Task: estimate the r2SCAN+U result for 4H-barium manganese trioxide (at 300 K).
Answer: frequency below which heat is carried in 100 nm grains (50%) 90 cm-1 and frequency below which heat is carried in 100 nm grains (90%) 318 cm-1

Q: What does AM05 give for Zr₂N₂Te [P6₃/mmc] (at 5 GPa)?
A: The theoretical band gap is 0.0 eV.

Q: What does r2SCAN give for Ti2Nb3Co4CuSi5 [I-4m2]?
A: The net moment is 0.0 μB/atom.

Q: What does r2SCAN with HSE06 band edges give for a Va_Ba center in Ruddlesden–Popper Zr₂Ba₃O₇ (site 4e at 0 0 0.19, in the growth that favours it most)?
A: The formation energy with Fermi level in mid gap is 0.96 eV.

Task: estimate the r2SCAN result for VTi₂SbN [Cmcm].
Answer: states at Fermi level with spin-orbit coupling 0.55 per eV per atom

Task: estimate the r2SCAN + spin-orbit coupling result for RuFeMn₂ [P4mm].
Answer: magnetic anisotropy constant -2.35 MJ/m³, magnetic anisotropy energy -0.26 meV per magnetic atom and spin magnetisation 0.71 T

Q: What does r2SCAN+rVV10 give for SnAuSe₂ [R3̄m]?
A: The resistivity times mean free path along worst axis is 32.2 ×10⁻¹⁶ Ω m².

Q: What does PBEsol give for Ni₄PdCo [Cmmm] (+2.25% biaxial strain in the (001) plane, other dimensions held)?
A: The net moment is 0.8 μB/atom.

Task: estimate the r2SCAN result for AlB2-type ytterbium diboride(0001) surface (terminated by a half-occupied layer of Yb, with 2 B beneath).
Answer: outer atoms move out from slab middle (Yb) -0.09 Å

Q: What does PBEsol give for a Cu_Rh center (13-fold site) in Al₂Rh₃Mo [P4/mmm] (1 in 12)?
A: The density of states within about 0.4 eV of the Fermi level is 0.450 states/eV per atom.

Task: estimate the HSE06 result for Al₄HgO₇ [C2/c].
Answer: theoretical band gap 3.9 eV

Task: estimate the PBE0 result for dipotassium trimolybdate [C2/c].
Answer: energy of formation -2.0 eV/atom

Task: estimate the rVV10 result for an atomically thin sheet of Te₂As₂S [R3̄m] (1 layer).
Answer: cleavage energy 0.4 J/m2

Q: What does HSE06 give for BaTl₄Te₇ [C2]?
A: The theoretical least direct gap is 0.44 eV and the theoretical band gap with spin-orbit coupling is 0.33 eV.

Q: What does derived from AMSET without the carriers' screening of phonons (r2SCAN's bands fitted to HSE06's, with spin-orbit coupling), and from the phonons' Boltzmann equation (r2SCAN) give for Sr₅P₈ [C2/m]?
A: The peak figure of merit with electrons at 600 K for the lattice scaled from 300 K is 0.38.

Task: estimate the r2SCAN result for Ga₅IrSc [P4/mmm].
Answer: electrons per atom (filled shells, Sc 3d) 2.1, band centre from the Fermi level (filled shells, Sc 3d) -2.48 eV, electrons per atom (filled shells, Ir 5d) 8.1, band centre from the Fermi level (filled shells, Ir 5d) -3.52 eV, electrons per atom (filled shells, Ga 4s) 1.1 and band centre from the Fermi level (filled shells, Ga 4s) -6.94 eV

Q: What does r2SCAN give for SnPdCoTi [F4̄3m]?
A: The reflectance (450 nm) is 42 %, the reflectance (550 nm) is 43 %, the reflectance (633 nm) is 45 % and the reflectance (650 nm) is 45 %.

Task: estimate the r2SCAN+rVV10 shifted to the HSE06 gap result for calcium monoselenide [R3m].
Answer: onset of direct absorption at 1 per μm 3.79 eV, theoretical onset above band gap 0.66 eV, onset of direct absorption at 10 per μm 3.90 eV, direct absorption at 589 nm 0.00 per μm and efficiency of an ideal solar cell 0.5 μm thick by direct absorption 0.2 %

Task: estimate the r2SCAN+rVV10 result for C₂₆H₂₆Cd₂N₄O₁₀ [P1̄].
Answer: mean Bader charge (N) -1.33 e, mean Bader charge (H) 0.16 e, mean Bader charge (Cd) 1.38 e, mean Bader charge (C) 0.42 e and mean Bader charge (O) -1.26 e

Task: estimate the r2SCAN result for AlZn₂Sc₃ [P4/mmm].
Answer: reflectance (450 nm) 50 %, reflectance (550 nm) 53 %, reflectance (633 nm) 57 % and reflectance (650 nm) 57 %

Task: estimate the Meep, on r2SCAN+D4 result for Cd₂Te₃I₂Br₂ [P3̄m1] (gap: own, wavelength: 193, period: 100, width: 30, height: 150).
Answer: wire-grid extinction ratio at 193 nm 25.1 dB and wire-grid transmittance at 193 nm 28 %

Q: What does PBEsol give for Ir₃WTi₄ [I4/mmm]?
A: The lowest optical phonon at the zone centre (negative if imaginary) is 101.6 cm⁻¹, the resistivity from phonons at 300 K (in the basal plane) is 24.77 μΩ cm, the resistivity from phonons at 300 K (along c) is 36.87 μΩ cm, the electron-phonon coupling constant λ is 0.402 and the electrons' mean free path at 300 K is 6.104 nm.

Q: What does r2SCAN give for Pt₅Pd₂Ni₂ [C2/m]?
A: The plasma frequency is 5.05 eV, the rms Fermi velocity is 3.99 ×10⁵ m/s, the resistivity times mean free path is 8.93 ×10⁻¹⁶ Ω m², the lowest plasma frequency is 4.01 eV, the highest plasma frequency is 5.57 eV and the resistivity times mean free path along best axis is 7.38 ×10⁻¹⁶ Ω m².

Q: What does SevenNet-l3i5 (machine-learned potential) give for Ti2NbRh3 [P4/mmm]?
A: The energy of formation is -0.6 eV/atom.